formula & symmetry & method & result \\
\hline
Ba2SrCaS4 & P2/m & r2SCAN+rVV10 & hole mass m_h at 11 degrees from [10−1] 0.96 m₀; hole effective mass perpendicular to that direction 1.0 m₀ \\
Tl2CuCrS4 & Fddd & r²SCAN & ΔE_f -0.54 eV/atom \\